Y3Co3Al intermetallic (No. 63); DFT (r2SCAN); field gradient Vzz (Al) 2.59 ×10²¹ V/m²; field gradient's asymmetry (Al) 0.79; quadrupole coupling size (Al) 9.17 MHz; highest NQR line (Al) 2.51 MHz
thallium mercury indium chloride TlHgInCl4 (No. 12); r2SCAN+rVV10; field gradient Vzz (Tl) -7.40 ×10²¹ V/m²; field gradient's asymmetry (Tl) 0.76; field gradient Vzz (In) -3.53 ×10²¹ V/m²; field gradient's asymmetry (In) 0.64; quadrupole coupling size (In) 66.0 MHz; highest NQR line (In) 10.6 MHz
silver cobalt selenide AgCoSe4 (No. 10); DFT (r2SCAN); field gradient Vzz (Co) -1.85 ×10²¹ V/m²; field gradient's asymmetry (Co) 0.95; quadrupole coupling size (Co) 18.8 MHz; highest NQR line (Co) 3.63 MHz; field gradient Vzz (Ag) 6.84 ×10²¹ V/m²; field gradient's asymmetry (Ag) 0.13
chromium rhodium telluride Cr3RhTe8 (No. 166); r2SCAN+rVV10; field gradient Vzz (Cr) -0.92 ×10²¹ V/m²; field gradient's asymmetry (Cr) 0.64; quadrupole coupling size (Cr) 3.34 MHz; highest NQR line (Cr) 1.78 MHz; field gradient Vzz (Rh) -2.29 ×10²¹ V/m²; field gradient's asymmetry (Rh) 0.02
rubidium bismuth mercury chloride RbBiHgCl6 (No. 163); r2SCAN+rVV10; field gradient Vzz (Rb) -0.40 ×10²¹ V/m²; field gradient's asymmetry (Rb) 0.00; quadrupole coupling size (Rb) 1.30 MHz; highest NQR line (Rb) 0.652 MHz; field gradient Vzz (Bi) 0.70 ×10²¹ V/m²; field gradient's asymmetry (Bi) 0.00
W3MoTe4Se4 (No. 187); r2SCAN+rVV10; field gradient Vzz (Mo) -8.58 ×10²¹ V/m²; field gradient's asymmetry (Mo) 0.00; quadrupole coupling size (Mo) 4.56 MHz; highest NQR line (Mo) 1.37 MHz
magnesium aluminum carbide MgAlC (No. 166); r2SCAN+rVV10; field gradient Vzz (Mg) -0.82 ×10²¹ V/m²; field gradient's asymmetry (Mg) 0.00; quadrupole coupling size (Mg) 3.94 MHz; highest NQR line (Mg) 1.18 MHz; field gradient Vzz (Al) 2.70 ×10²¹ V/m²; field gradient's asymmetry (Al) 0.00
zirconium iron silicide ZrFe10Si2 (No. 71); DFT (r2SCAN); field gradient Vzz (Zr) -3.95 ×10²¹ V/m²; field gradient's asymmetry (Zr) 0.23; quadrupole coupling size (Zr) 16.8 MHz; highest NQR line (Zr) 4.99 MHz; field gradient Vzz (Si) -3.45 ×10²¹ V/m²; field gradient's asymmetry (Si) 0.31